DFT results

Within DD-r2SCANH with spin-orbit coupling, CuPN2 (space group I-42d) is found to have a computed bandgap energy of 3.5 eV.
Within HSE06, monoclinic O4SnZr (space group P2/c, No. 13) is found to have a computed bandgap energy of 5.2 eV.
Within SG4, monoclinic CdLi2S2SiTe2 (space group C2, No. 5) is found to have a computed bandgap energy of 1.8 eV.
Within r2SCAN+U, CeAgP4O12 (space group P21/c) is found to have a computed bandgap energy of 2.0 eV.
triclinic Ba4F17Y3 (space group P1, No. 1) was studied in evGW0, where its computed bandgap energy equals 11.5 eV.
tetragonal Ga4RuSi2Y2 (space group I4/mmm, No. 139) was studied in r²SCAN, where its computed bandgap energy equals 0.0 eV.
Within HSE06, monoclinic BiNb3O9 (space group P2_1/m, No. 11) is found to have a computed bandgap energy of 3.4 eV.
rhombohedral Be4C3Zr (space group R-3m, No. 166) was studied in HSE06, where its computed bandgap energy equals 0.0 eV.
Within PBEsol, tetragonal Ag4RhSc5 (space group P4/mmm, No. 123) is found to have a computed bandgap energy of 0.0 eV.
Within HSE06, K3CePu2O9 (space group Cm) is found to have a computed bandgap energy of 2.2 eV.
Within HSE06, orthorhombic CSi5 (space group Cmc2_1, No. 36) is found to have a computed bandgap energy of 0.0 eV.
tetragonal ordered Mg0.75Zn0.25In2S4 (space group P-4m2, No. 115) was studied in r2SCAN+rVV10, where its computed bandgap energy equals 2.1 eV.
orthorhombic Al5PtTaTi (space group Pmm2, No. 25) was studied in HISS, where its computed bandgap energy equals 0.0 eV.
Within DD-RSH-CAM with spin-orbit coupling, scheelite-type yttrium orthovanadate (space group I4_1/a, No. 88) is found to have a computed bandgap energy of 5.7 eV. In experiments on YVO4 (I41/amd), the band gap is 3.5 eV.
monoclinic ordered PbZr0.8Ti0.2O3 (space group Cm, No. 8) was studied in r²SCAN, where its computed bandgap energy equals 3.3 eV.
tetragonal Ti3Zn5 (space group I4/mmm, No. 139) was studied in r²SCAN, where its computed bandgap energy equals 0.0 eV.